Calculated properties

## trigonal SnSb2Te3 (P3m1, #156)
r2SCAN+rVV10 results
net moment per formula unit: 0.00 μB

## monoclinic Ba6AgI5 (barium silver iodide) (C2/m, #12)
r2SCAN+rVV10 results
net moment per formula unit: 0.00 μB